Simulation summary

We ran DFT (r2SCAN) on the complex formed by a Mo-on-W substitution and a C-on-S substitution in tungstenite (tungsten disulfide) (P6<sub>3</sub>/mmc) and found that its E<sub>bind</sub> for C<sub>S</sub><sup>0</sup> + Mo<sub>W</sub><sup>0</sup> → (C<sub>S</sub>–Mo<sub>W</sub>)<sup>0</sup> (isolated defects minus complex) is -0.03 eV, its E<sub>bind</sub> for C<sub>S</sub><sup>-</sup> + Mo<sub>W</sub><sup>0</sup> → (C<sub>S</sub>–Mo<sub>W</sub>)<sup>-</sup> (isolated defects minus complex) is -0.05 eV and its E<sub>bind</sub> for C<sub>S</sub><sup>2-</sup> + Mo<sub>W</sub><sup>0</sup> → (C<sub>S</sub>–Mo<sub>W</sub>)<sup>2-</sup> (isolated defects minus complex) is -0.07 eV.

We ran r2SCAN+rVV10 on RhSbSe<sub>4</sub> (C2/m) (at 600 K) and found that its frequency ω at which the normalized cumulative κ<sub>L</sub> of 100 nm grains reaches 50% is 68 1/cm and its frequency ω at which the normalized cumulative κ<sub>L</sub> of 100 nm grains reaches 90% is 120 1/cm.

When Ti<sub>3</sub>NiPd<sub>3</sub>As<sub>4</sub> (Pm) is calculated with DFT (r2SCAN), the mean atoms-in-molecules (AIM) basin volume for Ti is 10.5 Å^3, the mean atoms-in-molecules (AIM) basin volume for Ni is 12.7 Å^3, the mean atoms-in-molecules (AIM) basin volume for Pd is 17.6 Å^3 and the mean atoms-in-molecules (AIM) basin volume for As is 20.2 Å^3.

When Sb substituting for Si in Zr2Ge3SiN8 (R3m) (1 in 4) is calculated with DFT (LDA), the net spin magnetization integrated over the cell is 0.926 μB and the maximum spin magnetic moment on a single atom is 0.268 μB.